Ni3As2O8 [P-1] by r2SCAN+U -> specific heat at constant volume at 298 K 0.522 J/(g K)
KMnCO3F [P-6c2] by r2SCAN+U -> specific heat at constant volume at 298 K 0.728 J/(g K)
MgSr2Sb2 [Cmc21] by r2SCAN+rVV10 -> specific heat at constant volume at 298 K 0.271 J/(g K)